Computed values

PdSeO4 in C2/c; r2SCAN meta-GGA; bulk elastic modulus: 22 GPa
Bi2SnS4 in Pnma; r²SCAN with the gap of HSE06, with independent particles; k (film, λ = 365 nm): 2.16; film n at 365 nm: 4.17